{"formula": "CaTaN2", "sg": "R-3m", "xc": "phonons alone in PBEsol, at 300 K", "mean free path of electrons at 300 K [nm]": 3.0}
{"formula": "Hf2NbTe2", "sg": "I4/mmm", "xc": "phonons alone in PBEsol, at 300 K", "mean free path of electrons at 300 K [nm]": 7.2}